C2H8Br2CdN4S2 (space group Pnma)
functional: r2SCAN+rVV10
Vzz at the Cd nucleus: -12.2 ×10²¹ V/m²
asymmetry parameter of the electric field gradient at Cd: 0.17
Vzz at the C nucleus: 2.96 ×10²¹ V/m²
asymmetry parameter of the electric field gradient at C: 0.21
Vzz at the S nucleus: 20.7 ×10²¹ V/m²
asymmetry parameter of the electric field gradient at S: 0.28

cubic SnTe (100)/TiO2 (100) (P4_2/mnm) interface
functional: r2SCAN+rVV10 with HSE06 band edges
valence-band offset (film minus the substrate): 3.42 eV
conduction-band offset (film minus the substrate): 0.297 eV

WAl2O6 (space group P-31m), -2.4% isotropic strain within the (0001) plane
functional: HSE06 hybrid DFT
calculated band gap: 4.06 eV

L12 TiAl3 (space group Pm-3m), -0.5% uniaxial strain along [110]
functional: MEAM (force field)
softest optical mode frequency at q = 0 (negative if unstable): 223.4 cm^-1

C9H12N2O7S (space group P-1)
functional: HSE06 hybrid DFT
calculated band gap: 4.05 eV

Ga5ZnY (space group P4/mmm)
functional: r2SCAN meta-GGA
average QTAIM atomic volume of Y: 15.3 Å³
average QTAIM atomic volume of Zn: 14.6 Å³
average QTAIM atomic volume of Ga: 20.4 Å³

ErSb (space group Pm-3m)
functional: r2SCAN+rVV10
remark: elastically unstable
stiffness coefficient c11: 91.5 GPa
stiffness coefficient c12: 64.6 GPa
stiffness coefficient c44: -38.7 GPa

GeO2 (space group Pna21)
functional: r2SCAN meta-GGA
bulk modulus K: 21 GPa
measured: GeO2 (rutile type, P42/mnm): bulk modulus = 265 GPa (K' fixed at 4, high-pressure X-ray diffraction)

BiSr2 (space group I4/mmm), electron carriers
functional: r2SCAN + spin-orbit coupling
remark: The undoped crystal's own electrons and holes change the coefficient by 10 μV/K or more up to 10²⁰ per cm³ at 300 K, up to 10²¹ at 600 K and up to 10²¹ at 900 K, and the second set's often at heavier doping and lower temperature too. Those values, of which some even have their sign reversed, hang on the overlap, and on giving electrons and holes the same relaxation time. r2SCAN can close a real gap. HSE06 gives these bands no gap
S at carrier concentration 1e+18 cm⁻³ and T = 300 K: 9 μV/K
S at carrier concentration 1e+21 cm⁻³ and T = 300 K: -19 μV/K

melt-quenched amorphous Al50N50 (at.%), Mg dopant on an Al site
functional: HSE06 hybrid DFT
remark: this method failed its lab check in oxides; a learned potential made the glass; the carrier often lies away from the defect
standard deviation of the (0/-1) charge transition level above the VBM across sites: 0.25 eV

RhV3Ta4 (space group P4/mmm), Mo dopant on a vanadium site (site 3 of 3), 1 out of 12
functional: SevenNet-0 (machine-learned potential)
ΔE_sub: -0.36 eV

ZnNaP (space group P4/nmm)
functional: r2SCAN + spin-orbit coupling
remark: The undoped crystal's own electrons and holes change the coefficient by 10 μV/K or more up to 10¹⁸ per cm³ at 900 K, and the second set's often at heavier doping and lower temperature too. Those values hang on the gap, and on giving electrons and holes the same relaxation time. r2SCAN usually makes a gap too narrow. HSE06 gives these bands a gap of 1.75 eV
intrinsic carrier concentration ni at T = 600 K: 6.4e+14 per cm³
intrinsic carrier concentration ni at T = 900 K: 6.2e+16 per cm³